According to r²SCAN, the 189Os Mössbauer spectrum of Ba2SrOs3O12 (R-3m) has an isomer shift δ at the Os site referred to the iridium-189 source of -0.98 mm/s.

According to r²SCAN, the 189Os Mössbauer spectrum of LiBa2OsN4 (P21/m) has an isomer shift δ at the Os site referred to the iridium-189 source of -2.76 mm/s.

At the r²SCAN level, the Mössbauer signal from 189Os nuclei in double perovskite Ba2ZnOsO6 shows an isomer shift δ at the Os site referred to the iridium-189 source of -0.78 mm/s and a quadrupole coupling eQV_zz at the Os site of 0.00 mm/s.

At the r2SCAN+rVV10 level, the Mössbauer signal from 189Os nuclei in OsSe2 (#12) shows an isomer shift δ at the Os site referred to the iridium-189 source of 0.56 mm/s.

At the r²SCAN level, the Mössbauer signal from 189Os nuclei in Ba2InOsO6 (#225) shows an isomer shift δ at the Os site referred to the iridium-189 source of 0.09 mm/s.

At the r²SCAN level, the Mössbauer signal from 189Os nuclei in Sm3Os2O10 (#2) shows an isomer shift δ at the Os site referred to the iridium-189 source of -0.87 mm/s.

According to r²SCAN, the 189Os Mössbauer spectrum of BaCrOsO6 (P312) has an isomer shift δ at the Os site referred to the iridium-189 source of -1.39 mm/s.